DFT results

Calculations on BaMnSe2 (P2_1/c) with DFT-HSE06 yield a calculated direct band gap of 3.03 eV. With DFT-r2SCAN, we obtain for Na6PdF12 (P-1) a calculated direct band gap of 0.90 eV. With r2SCAN+rVV10, we obtain for Rb2PtS2 (Cmc2_1) a calculated direct band gap of 1.97 eV and a bandgap calculated with spin–orbit coupling (SOC) of 1.47 eV. With DFT-HSE06, we obtain for K3Sr2USe6 (C2/m) a calculated direct band gap of 2.35 eV. With r2SCANh, we obtain for Ti2VO4 (C2/c) a calculated direct band gap of 1.29 eV, a mass per unit volume of 4.52 g/cm^3 and a formation energy with respect to competing phases of 44 meV/atom. Calculations on VW3(PO4)6 (P1) with r2SCAN+U yield a calculated direct band gap of 1.24 eV and a bandgap calculated with spin–orbit coupling (SOC) of 1.19 eV. With DFT-r2SCAN, we obtain for Sr3UO2(TeO3)4 (C2/c) a calculated direct band gap of 2.22 eV and a bandgap calculated with spin–orbit coupling (SOC) of 2.09 eV. With DFT-HSE06, we obtain for antifluorite lithium sulfide (Fm-3m) a calculated direct band gap of 5.40 eV. With r2SCAN+rVV10, we obtain for C19H14N2O2 (P-1) a calculated direct band gap of 2.10 eV. With DFT-HSE06, we obtain for NaOsO4 (I4_1/a) a calculated direct band gap of 2.02 eV. Calculations on CuRu2(P2O7)2 (P-1) with DFT-HSE06 yield a calculated direct band gap of 0.59 eV. Calculations on strontium scandate (Cmcm) with DFT-HSE06 yield a calculated direct band gap of 4.58 eV.